Simulation summary

[DFT-r2SCAN] BBO (101̄10) [R3̄c], terminated by O over BO: outward displacement of the outermost O atoms relative to the slab centre = -0.76 angstrom
[PET-OMat-S (machine-learned potential)] AgSnSb [F4̄3m]: elastic stiffness constant C11 = 88.75 GPa, elastic stiffness constant C12 = 58.98 GPa, elastic stiffness constant C44 = -13.75 GPa
[r2SCAN+D3] sodium trititanate [P2₁/m]: a-axis length = 8.493 angstrom, lattice parameter b = 3.777 angstrom, cell parameter along the c axis = 9.093 angstrom, lattice parameter β = 101.81 °
[r2SCAN+rVV10] Ba₂PdBi₅ [I4mm]: formation energy = -0.6 eV/atom
[DFT-r2SCAN] HfReSi [P6̄2m]: elastic tensor component C11 = 430 GPa, elastic tensor component C12 = 142 GPa, elastic tensor component C13 = 150 GPa, elastic tensor component C33 = 352 GPa, elastic tensor component C44 = 174 GPa
[r2SCAN+rVV10] Sr₂InBiP [P2₁/m]: average volume per atom = 33 Å3/atom
[DFT-r2SCAN] Ba₂ZnGa₃ [Fmmm]: wavelength of the dip in reflectivity = 520 nm, reflectance at the dip = 29 %
[DFT-HSE06] Y4AgBiS8 [R3m]: calculated smallest direct gap = 2.95 eV, calculated E_g^SOC = 2.55 eV, calculated spin-orbit-corrected direct band-gap energy = 2.60 eV
[DFT-r2SCAN] La₂CoAuN [P4/mmm]: La-5d N(E_F) per eV per La atom = 0.59, La-4f N(E_F) per eV per La atom = 0.092, Co-3d N(E_F) per eV per Co atom = 0.68, Au-5d N(E_F) per eV per Au atom = 0.080, N-2p N(E_F) per eV per N atom = 0.072
[r2SCAN+U+rVV10] Tl2PbFeBr6 [P-1]: density-of-states mass of conduction electrons = 2.1 m₀, 300 K effective density of conduction-band states N_C = 7.8e+19 cm^-3, ΔE to next CB (same spin) = 0.20 eV, hole effective mass m_p* = 2.9 m₀, hole DOS effective mass = 3.4 m₀, effective density of states in the valence band at 300 K = 1.6e+20 cm^-3
[r2SCAN+rVV10] C11H17CdCl2N3 [P-1]: number of 2p electrons per carbon atom in filled states = 2.9, occupied C 2p band center relative to the valence band maximum = -5.07 eV, number of 3p electrons per chlorine atom in filled states = 5.7, occupied Cl 3p band center relative to the valence band maximum = -1.07 eV
[DFT-r2SCAN] Al₃AsP₂ [Cmc2₁]: net magnetization = 0.0 μB/atom